1. half-Heusler ZrRuTe (110): r²SCAN (remark: on (110), next to Ru and Zr) energy of CH4's fragments side by side in r2SCAN -0.35 eV